{"compound": "tetragonal GaSiTa₄", "space_group": "I422", "method": "GGA-PBEsol", "min. optical phonon freq. at Γ (imag. as negative) [cm^-1]": 102.1, "phonon-limited basal-plane resistivity at 300 K [μΩ·cm]": 62.46, "phonon-limited electrical resistivity ρ_c at 300 K [μΩ·cm]": 22.65, "electron-phonon coupling strength λ": 0.455, "electron mean free path λ (300 K) [nm]": 3.959}
{"compound": "tetragonal In₃Sn", "space_group": "I4/mmm", "method": "GGA-PBEsol", "min. optical phonon freq. at Γ (imag. as negative) [cm^-1]": 51.22}
{"compound": "rhombohedral BrF₆K", "space_group": "R3̄", "method": "r2SCAN+D4", "min. optical phonon freq. at Γ (imag. as negative) [cm^-1]": 79.67, "average high-frequency dielectric constant": 2.456, "mean long-wavelength refractive index": 1.567, "signed birefringence (n_ε − n_ω)": 0.034}
{"compound": "CsSrBr3", "space_group": "Pnma", "method": "GGA-PBEsol", "min. optical phonon freq. at Γ (imag. as negative) [cm^-1]": 19.52}
{"compound": "monoclinic CoSi₂Zr₂", "space_group": "C2/m", "system": "uniaxial [010] strain of +1.6%", "method": "GGA-PBEsol", "min. optical phonon freq. at Γ (imag. as negative) [cm^-1]": 120.6}
{"compound": "orthorhombic Al₅As₂P₃", "space_group": "Imm2", "method": "PET-OMAD-S (machine-learned potential)", "min. optical phonon freq. at Γ (imag. as negative) [cm^-1]": 75.80, "directionally averaged lattice thermal conductivity κ_L at 300 K [W m-1 K-1]": 34.77, "average lattice thermal conductivity of the isotopically pure crystal at 300 K [W m-1 K-1]": 34.77}
{"compound": "tetragonal AlIn₂Sc₃", "space_group": "P4/mmm", "method": "GGA-PBEsol", "min. optical phonon freq. at Γ (imag. as negative) [cm^-1]": 75.67, "phonon-limited basal-plane resistivity at 300 K [μΩ·cm]": 26.30, "phonon-limited electrical resistivity ρ_c at 300 K [μΩ·cm]": 39.88, "electron-phonon coupling strength λ": 0.244, "electron mean free path λ (300 K) [nm]": 5.942}
{"compound": "α′-Ag₃In", "system": "uniaxial [111] strain of -1%", "method": "GGA-PBEsol", "remark": "doubtful: the k-mesh, or the interpolation on it, may be too coarse", "min. optical phonon freq. at Γ (imag. as negative) [cm^-1]": 96.91}
{"compound": "cubic AgCaMgY", "space_group": "F4̄3m", "system": "uniaxial [110] strain of +2.4%", "method": "PET-OMat-S (machine-learned potential)", "min. optical phonon freq. at Γ (imag. as negative) [cm^-1]": 59.97}
{"compound": "VTa4HfC6", "space_group": "P-3m1", "method": "GGA-PBEsol", "min. optical phonon freq. at Γ (imag. as negative) [cm^-1]": 78.31}
{"compound": "monoclinic Al₂CaO₄", "space_group": "P2₁/m", "method": "GGA-PBEsol", "min. optical phonon freq. at Γ (imag. as negative) [cm^-1]": 151.5}
{"compound": "Cd2SrS3", "space_group": "Immm", "method": "HSE", "min. optical phonon freq. at Γ (imag. as negative) [cm^-1]": -57.86}